formula	symmetry	case	experiment	method	remark	result
BaLi2Mg2Te4	P2/m	-	-	HSEsol	-	magnetic moment 0.00 μB per atom
Cl5CrK3	Cmcm	-	-	r2SCAN+U+rVV10	-	density 2.53 g/cm³
trirutile zinc antimonate	-	-	-	DFT-r2SCAN	-	electronic permittivity by r2SCAN 4.19
HfN2Ti2Zr	Amm2	-	-	DFT-r2SCAN	-	lattice constant a 3.155 Å; lattice constant b 7.014 Å; lattice constant c 7.590 Å; density 7.781 g/cm³; mean distance to the nearest neighbour 2.143 Å
EuAg2Si2	I4/mmm	-	-	DFT-r2SCAN	-	density 7.25 g/cm³; energy above competing phases -17 meV/atom; cohesive energy 3.83 eV/atom; states at Fermi level 0.44 per eV per atom
Li2MgSi	P63/mmc	-	-	DFT-r2SCAN	-	formation energy -0.26 eV per atom
crystal of BAs with silicon doping of 10^16.7 per cm³, thermally annealed at 600 °C following 825 °C growth at anion share 0 under hydrogen at 10^0 bar	-	-	-	r2SCAN	in holes, at the solubility limit	log10 of the doping limit per cm³ 18.97
HLi7N2	R-3m	-	-	DFT-r2SCAN	-	magnetic moment 0.00 μB per atom
TaPt2	I4/mmm	no spin	-	DFT-PBE	-	density 19.19 g/cm³; cohesive energy 7.15 eV/atom; states at Fermi level 0.42 per eV per atom
Co3FeSi4	R3	-	-	SevenNet-l3i5 (machine-learned potential)	-	lowest optical phonon at the zone centre (negative if imaginary) 166.3 cm⁻¹
alpha-molybdenum diboride	-	constrained to the NbB2 lattice	unstrained MoB2 (phase not stated): Debye temperature = 534 K (calorimetric, low-temperature heat capacity)	DFT-r2SCAN	-	elastic Debye temperature 685.0 K
AlGa2P2Sb	P3m1	-	-	B3LYP	-	computed smallest direct gap 0.700 eV
BaS2O7 (barium pyrosulfate)	P-1	-	-	DFT-r2SCAN	-	density 2.81 g/cm³; energy above competing phases 5 meV/atom; cohesive energy 4.73 eV/atom
CNb2Si2Y	P4/mmm	-	-	r2SCAN+rVV10	-	magnetic moment 0.00 μB per atom
Pb3Rh2(10-10) surface	P-3m1	-	-	r2SCAN+rVV10	-	work function 4.02 eV
cubic perovskite BTO	-	neutral vacancy on the Ba sublattice, supercell size: 40 atoms	-	DFT (LDA)	-	mean outward shift of the defect site's first shell of neighbours 0.037 Å; largest shift of a host atom 0.062 Å